With DFT-r2SCAN, we obtain for BaMg5Al2 [No. 71] a width of hyperbolic range of 0.00 eV and a mean interband ε2 from 800 to 2500 nm of 27. Calculations on CoNi [No. 166] with DFT-r2SCAN yield a field gradient Vzz (Co) of 2.94 ×10²¹ V/m², a field gradient's asymmetry (Co) of 0.00, a quadrupole coupling size (Co) of 29.9 MHz, a highest NQR line (Co) of 6.41 MHz, a field gradient Vzz (Ni) of -0.06 ×10²¹ V/m² and a field gradient's asymmetry (Ni) of 0.00. With r2SCAN+rVV10, we obtain for a Nb2SiSe4(001) slab [No. 14] (terminated by 2 Se, with Nb2Si beneath, from the bulk band edges) a surface ionization energy of 4.78 eV. With DFT-r2SCAN, we obtain for La8AuIn2 [C2/m] a volume of 32.7 Å³/atom. With SG4, we obtain for InGa2As3 [I-4m2] a volume of 24.3 Å³/atom. Calculations on Cs4Au3 [No. 220] with DFT-r2SCAN yield a net magnetic moment of 0.00 μB/atom. With DFT-r2SCAN, we obtain for CrCoGe [No. 194] a colour CIELAB (L*) of 74, a colour CIELAB (a*) of -1, a colour CIELAB (b*) of 2 and a colour CIELAB (C*) of 2. Calculations on TiCo2 [I41/amd] with DFT-PBEsol yield a density of 8.011 g/cm³, a mean distance to the nearest neighbour of 2.454 Å, a lattice constant a of 3.517 Å, a lattice constant c of 22.22 Å and a mean distance from the Ti site to its 12 nearest neighbours of 2.561 Å. Calculations on a sulfur monovacancy (VS) in Tl3Cu3Ta2S8 [No. 5] (site 4c at 0.17 1.0 0.93) with r2SCAN+rVV10 with HSE06 band edges (remark: further charges may be stable) yield a transition level above valence band (+2/+1) of 0.48 eV, a transition level below conduction band (+2/+1) of 2.14 eV, a transition level above valence band (+1/0) of 1.05 eV, a transition level below conduction band (+1/0) of 1.57 eV, a transition level above valence band (0/-1) of 2.27 eV and a transition level below conduction band (0/-1) of 0.35 eV. With DFT-r2SCAN, we obtain for CdHgZn2Te4 [No. 82] a shear modulus (Hill average) of 19.26 GPa, a Young's modulus (Hill average) of 50.55 GPa, a highest zone-centre vibration of the computed cell of 176.4 cm⁻¹, an energy of mixing from HgZnTe2 and CdZnTe2 in the I-42d structure of 0.440 meV/atom, a Poisson's ratio (Hill average) of 0.312 and a longitudinal speed of sound in a polycrystal of 3.353 km/s. With r2SCAN+U ΔSCF, scaled to measurement, we obtain for Rb2CaH4 [I4/mmm] an estimated energy of Ce³⁺'s lowest 4f-5d absorption of 2.19 eV. Calculations on oP10-iron tetraboride with DFT-r2SCAN yield a plasma frequency of 2.91 eV, a rms Fermi velocity of 2.84 ×10⁵ m/s, a resistivity times mean free path of 19.3 ×10⁻¹⁶ Ω m², a lowest plasma frequency of 2.38 eV, a highest plasma frequency of 3.25 eV and a resistivity times mean free path along best axis of 16.9 ×10⁻¹⁶ Ω m². Calculations on fluorine substituting for selenium (FSe) in Zn2SeS [No. 115] (in the growth that favours it most) with r2SCAN with HSE06 band edges yield a formation energy with Fermi level in mid gap of 0.92 eV. Calculations on YbCuAl2 [No. 166] with DFT-r2SCAN yield a resistivity times mean free path along worst axis of 16.1 ×10⁻¹⁶ Ω m². With r2SCAN with HSE06 band edges, we obtain for an oxygen monovacancy (VO) in orthorhombic lanthanum indate (site 4c at 0.46 0.25 0.61) (remark: further charges may be stable) a zero phonon line (hole capture at charge +1) of 2.67 eV, a relaxation energy (hole capture at charge +1) of 0.92 eV, a mean phonon energy (hole capture at charge +1) of 42 meV, a lower bound on the Huang Rhys factor (hole capture at charge +1) of 21.8, a classical barrier to nonradiative capture (hole capture at charge +1) of 0.83 eV and an emission peak if radiative (hole capture at charge +1) of 1.75 eV. Calculations on ZrTiCo2Cu2In2 [P-4m2] (-0.8% biaxial strain in the (110) plane) with DFT-PBEsol yield a lowest optical phonon at the zone centre (negative if imaginary) of 57.04 cm⁻¹. With r2SCAN+rVV10 shifted to the HSE06 gap, we obtain for inverse perovskite Sr3GeO [No. 62] a refractive index at 589 nm (along a) of 3.49, a refractive index at 589 nm (along b) of 3.52 and a refractive index at 589 nm (along c) of 3.55. With DFT-r2SCAN, we obtain for ScTiCu4ZnAl [No. 123] an electrons per atom (filled shells, Zn 3d) of 10, a band centre from the Fermi level (filled shells, Zn 3d) of -7.21 eV, an electrons per atom (filled shells, Al 3p) of 3.0 and a band centre from the Fermi level (filled shells, Al 3p) of -3.37 eV. Calculations on SrFePoO6 [C2] with r2SCAN+U yield a mean Bader charge (Sr) of 1.71 e, a mean Bader charge (Fe) of 1.97 e, a mean Bader charge (Po) of 2.98 e and a mean Bader charge (O) of -1.11 e. Calculations on La3SbPN [No. 11] with r2SCAN+rVV10 yield an absorption of a small sphere in water (400 to 700 nm) of 10 μm²/μm³ and an absorption of a small sphere in water (700 to 1350 nm) of 2.7 μm²/μm³. With DFT-r2SCAN, we obtain for a Na2TlAs(010) slab [No. 11] (4.5 Å film) a surface energy of 0.37 J/m2. With DFT-r2SCAN, we obtain for NaNpO2(AsO4) [No. 2] a magnetisation of 0.082 T. With DFT-r2SCAN, we obtain for potassium diuranate [No. 14] an elastic constant (C11) of 76.5 GPa, an elastic constant (C12) of 40.0 GPa, an elastic constant (C13) of 31.1 GPa, an elastic constant (C22) of 138 GPa, an elastic constant (C23) of 61.2 GPa and an elastic constant (C33) of 181 GPa. With DFT-HSE06, we obtain for interstitial H in Lu2ZrO5 [Cmcm] (remark: further charges may be stable) a transition level above valence band (+1/-1) of 4.04 eV and a transition level below conduction band (+1/-1) of 1.76 eV.